First-principles data

Crystal  Space group  Case  Functional  Remark  Result
rhombohedral Bi2Te3  -  ε_[1-100] = -2.4%, uniaxial  PET-OMat-S+D3(BJ) (machine-learned potential)  -  lowest optical phonon at the zone centre (negative if imaginary) 36.70 cm⁻¹
tetragonal ordered PbSe0.5Te0.5  P4/nmm, #129  -  r2SCAN  -  lowest optical phonon at the zone centre (negative if imaginary) -43.62 cm⁻¹
tetragonal PdTa  P4/nmm, #129  ε_[100] = +1.6%, uniaxial  EAM (force field)  -  lowest optical phonon at the zone centre (negative if imaginary) 112.9 cm⁻¹
hexagonal CuScSi  P6_3/mmc, #194  under biaxial strain of -1.6% in the (0001) plane  r2SCAN  -  lowest optical phonon at the zone centre (negative if imaginary) -125.9 cm⁻¹
triclinic SeTe2  P1, #1  -  r2SCAN+D3(BJ)  doubtful: the cells may differ in a second way, such as a distortion that only some of them made, so their differences needn't come from the stated change  lowest optical phonon at the zone centre (negative if imaginary) 45.91 cm⁻¹
tetragonal BeHgS4Zn2  I-42m, #121  -  HSE06  -  lowest optical phonon at the zone centre (negative if imaginary) 64.14 cm⁻¹
LiZrIrGe  F-43m  -  HSE06  -  lowest optical phonon at the zone centre (negative if imaginary) 164.9 cm⁻¹
orthorhombic F5HfIn  Imm2, #44  fixed InTiF5 cell  PBEsol  -  lowest optical phonon at the zone centre (negative if imaginary) -82.75 cm⁻¹; mean electronic relative permittivity 2.713; long-wavelength refractive index (mean over directions) 1.647